V4O5F7 (space group P21, #4) by r2SCAN+U => net spin moment 0.00 μB per atom
BaSrRuNbO6 (space group R-3m, #166), SL with (m, n) = (2, 2) by PBEsol+DMFT => largest persistent d-electron local moment in the paramagnet 0.837 Bohr magnetons, largest instantaneous d-shell magnetic moment 1.405 Bohr magnetons, mass enhancement factor 2.942
Ca5MgTe6 (calcium magnesium telluride) (space group C2/m, #12), tellurium vacancy, Wyckoff position 4i (0.26, 0, 0.74) by DFT-HSE06 (remark: further charges may be stable) => (2+/+) level relative to the valence band maximum 1.39 eV, (2+/+) level's depth below the conduction band minimum 0.98 eV, (+/0) level relative to the valence band maximum 1.70 eV, (+/0) level's depth below the conduction band minimum 0.67 eV
tin arsenide (space group P63/mmc, #194), with the lattice vectors of AlAs by DFT-r2SCAN => N(E) within ~0.2 eV of EF 0.271 states/eV per atom, mean carrier speed at the Fermi energy 10.06 10⁵ m/s